Calculated properties

crystal, symmetry, case, theory, remark, energy of formation [eV]
Pd3In, P63/mmc, "neutral Pd vacancy, 24-atom cell, Pd-rich", MS-B86bl, doubtful: it includes the strain energy of another functional's geometry, 1.13